## Ni2Fe in Fmmm, orthorhombic
PBEsol results
cell volume: 127.6 Å³
number of formula units Z: 4

## AgPtRu2 in P3m1, trigonal
LDA results
volume of the conventional unit cell (Z = 3): 171.3 Å³

## Fe3Al in Fm-3m
AM05 results
cell volume V (Z = 4): 179.3 Å³

## AlLaCN2O2 in P3m1, trigonal
LDA results
cell volume: 89.88 Å³
number of formula units Z: 1

## SnCdFr2 in Cmcm, orthorhombic
r2SCAN results
cell volume: 781.9 Å³
number of atoms in the cell: 16

## Hg4As2S in P4/mmm, tetragonal
PET-OMat-S (machine-learned potential) results
volume of the unit cell: 179.3 Å³
number of formula units Z: 1

## α-Ge
vdW-DF-cx results
unit-cell volume: 181.4 Å³
number of atoms in the cell: 8

## CaCuPN in P4/nmm
revTPSS results
cell volume V (8 atoms): 113.8 Å³

## Ca2SrTe2Se in C2/m, monoclinic
HSE06 results
unit cell volume (Z = 4): 766.1 Å³

## Al4CdSb4Te in R3m, rhombohedral
mBEEF results
volume of the conventional unit cell (hexagonal axes, 30 atoms): 912.2 Å³

## NbFeLiO4 in Imma, orthorhombic
LDA results
volume of the unit cell (Z = 4): 299.4 Å³

## In2NP in P-4m2, tetragonal
r2SCAN results
cell volume V (4 atoms): 81.00 Å³

## WPd2Pt in Fmmm
r2SCAN results
unit cell volume: 240.0 Å³
number of formula units Z: 4
volume per atom: 15.00 Å³

## Cu2As in Fm-3m, cubic
r²SCAN+SOC results
unit cell volume (Z = 4): 181.3 Å³

## TiBaS3 in P6_3/mmc, hexagonal
LDA results
cell volume: 210.7 Å³
number of atoms in the cell: 10
volume per atom: 21.07 Å³

## SrCuGe3 in I4mm
r²SCAN+rVV10 results
cell volume V (Z = 2): 196.7 Å³
volume per atom: 19.67 Å³

## Na3SbF6 in R3, rhombohedral
PBEsol results
volume of the conventional unit cell (hexagonal axes, 30 atoms): 434.2 Å³

## Rb2VW3O12 in C2/m
r²SCAN+U results
unit cell volume (Z = 2): 529.6 Å³
volume per atom: 14.71 Å³

## C8H17N5O2 in P-1, triclinic
r²SCAN+rVV10 results
cell volume V (Z = 2): 516.5 Å³
volume per atom: 8.070 Å³

## NbHfZr2Se8 in C2/m, monoclinic
optPBE-vdW results
unit cell volume (24 atoms): 611.3 Å³
volume per atom: 25.47 Å³

## Li3NaSiO4 in P4_2/m, tetragonal
r2SCAN results
unit cell volume: 368.3 Å³
number of formula units Z: 4
volume per atom: 10.23 Å³

## RbNiCl3 in P63/mmc
r2SCAN results
cell volume (Z = 2): 248.3 Å³

## ordered Cd0.5Zn0.5Te in P3m1, trigonal
Stillinger-Weber (force field) results
unit cell volume (4 atoms): 124.1 Å³

## Ga2InAl3N6 in P1, triclinic
PBE results
volume of the unit cell: 141.6 Å³
number of formula units Z: 1

## NbSi2N4 in P-3m1, trigonal
r²SCAN+rVV10 results
volume of the conventional unit cell: 73.92 Å³
number of atoms in the cell: 7

## Ru2V2Ti2NbZr in P-4m2, tetragonal
PBEsol results
volume of the unit cell (8 atoms): 122.2 Å³
volume per atom: 15.27 Å³

## HfSnS2Se2 in P2/m
rev-vdW-DF2 results
volume of the unit cell (Z = 1): 146.2 Å³

## GaInPAs in Pmm2, orthorhombic
r2SCAN results
unit cell volume: 193.2 Å³
number of formula units Z: 2

## Si3Ge5 in Pmm2
GFN1-xTB (tight binding) results
unit cell volume: 187.3 Å³
number of formula units Z: 1

## Mo2NbTaAs8 in Pm, monoclinic
MACE-MPA-0 (machine-learned potential) results
volume of the unit cell: 211.2 Å³
number of formula units Z: 1
volume per atom: 17.60 Å³

## C18H4Cl4P4S4 in P-1, triclinic
MACE-MPA-0+D3(BJ) (machine-learned potential) results
conventional cell volume: 525.3 Å³
number of formula units Z: 1

## B2 ZnSc
PBEsol results
cell volume V (2 atoms): 35.98 Å³